Calculated properties

[r2SCAN+rVV10 with HSE06 band edges] HgBaSe2 (space group Pmc21, No. 26), substitutional Eu impurity at the Hg site, site 2b at 0.5 0.14 0.51: zero-phonon line energy E_ZPL for capture of an electron by the defect with charge +1 = 0.96 eV, d_FC (electron capture, initial charge state +1) = 0.17 eV, average phonon energy ⟨ħω⟩ for electron trapping at a defect of charge +1 = 16 meV, HR factor S, lower limit (e⁻ capture, charge state +1) = 10.6, classical energy barrier to non-radiative electron capture by the defect in charge state +1 = 0.91 eV, peak photon energy emitted if electron capture by the +1 charge state is radiative = 0.79 eV
[r2SCAN with spin–orbit coupling] AgRhF4 (space group C2/c): spin splitting of the valence band = 0.00 meV, spin-splitting parameter α of the valence band = 0.00 eV Å, conduction band spin-splitting energy = 0.00 meV, conduction band spin splitting parameter α_c = 0.00 eV Å
[r²SCAN] Fr2KCdF6 (space group Fm-3m): shortest Cd–F distance = 2.14 Å, shortest K–F distance = 2.55 Å, shortest Fr–F distance = 3.32 Å
[r²SCAN] TlK4F5 (space group I4/m, No. 87): m_h (∥ ab) = 23 m_e, hole eff. mass (c direction) = 0.47 m_e
[r²SCAN] FePd2Au (space group P4/mmm): average volume per atom = 15.1 Å³/atom
[r2SCAN+U] Co2MgCaF8 (space group Cmmm, No. 65): pressure derivative of the band gap = -12.3 meV/GPa, theoretical hydrostatic deformation potential of the gap (dE_g/dlnV) = 1.21 eV, theoretical logarithmic volume derivative of the minimum direct bandgap = 1.08 eV, normalized volume derivative of the magnetic moment, (V/M)(dM/dV) = 0.01, hydrostatic bulk modulus = 98.0 GPa
[r2SCAN+rVV10 and PBEsol+U] MnAl2Te4 (space group I-42m): static dielectric constant κ = 9.9
[HSE06] PdMn2Ti3 (space group P4/mmm, No. 123) (remark: doubtful: the average over energy may be far from the value at the Fermi level itself, and can even change the other way): average DOS within approximately ±0.2 eV of the Fermi level = 0.131 states/eV per atom
[Stillinger-Weber (force field)] Hg3ZnSeS2Te (space group Cm): v_t (polycrystal) = 1.742 km s⁻¹, Debye temperature derived from elastic moduli = 195.2 K
[r2SCAN with spin–orbit coupling] Ge8Se7S (space group P-1), electrons (remark: The undoped crystal's own electrons and holes change the coefficient by 10 μV/K or more up to 10¹⁸ per cm³ at 900 K, and the second set's often at heavier doping and lower temperature too. Those values hang on the gap, and on giving electrons and holes the same relaxation time. r2SCAN usually makes a gap too narrow. HSE06 gives these bands a gap of 1.39 eV): (S²σ/τ)_max at T = 300 K = 23 ×10¹⁰ W/(m K² s), (S²σ/τ)_max at T = 600 K = 45 ×10¹⁰ W/(m K² s), (S²σ/τ)_max at T = 900 K = 60 ×10¹⁰ W/(m K² s)
[HSE06 with spin–orbit coupling] rhombohedral Sb2Te3 (space group R-3m, No. 166): equilibrium electron-hole pair density of the undoped crystal at 300 K = 2.4e+17 per cm³, equilibrium electron-hole pair density of the undoped crystal at 600 K = 2.7e+18 per cm³, equilibrium electron-hole pair density of the undoped crystal at 900 K = 1.2e+19 per cm³
[r2SCAN+rVV10 shifted to the HSE06 gap] NaTlHgS2 (space group C2/m): theoretical excess of the optical onset over the energy gap = 0.28 eV, lowest photon energy with direct absorption coefficient α_dir ≥ 10 μm⁻¹ = 2.17 eV, linear absorption coefficient (direct transitions, 589 nm) = 4.6 per μm, theoretical maximum power conversion efficiency of a 0.5 μm thick solar cell from direct absorption = 20.9 %